First-principles data

1. Co₉MnTa₆Si₂ [#164], double counting: fixed, bands: pbesol, kelvin: 600: PBEsol+DMFT at 600 K with a fixed double counting magnetic-ion contribution to the states at the poorer edge of the DMFT gap (0 if there is no gap or a wide band sets it) 0.00 %
2. Li2MgTi3Sb2Te3 [P63mc]: r²SCAN+DMFT at 600 K with a fixed double counting magnetic-ion contribution to the states at the poorer edge of the DMFT gap (0 if there is no gap or a wide band sets it) 0.00 %